Compound, Space group, Case, Functional, Mean isomer shift δ with respect to EuF3 [mm/s]
triclinic Eu2SiO4(CO3), No. 2, 151Eu Mössbauer spectroscopy, DFT-r2SCAN, 0.9